First-principles data

## Y4ZrN5(001) slab in I4/mmm
r2SCAN meta-GGA results
remark: on the second side of (001), next to N and Y
H2 dissociation barrier relative to the adsorbed molecule at the r2SCAN level: 0.37 eV
Ea(H2(g) dissociative adsorption, r2SCAN): 0.3 eV
energy of dissociatively adsorbed H2 with adjacent fragments, using the r²SCAN functional: -0.04 eV
r²SCAN transition state energy for dissociative chemisorption of H2: 0.30 eV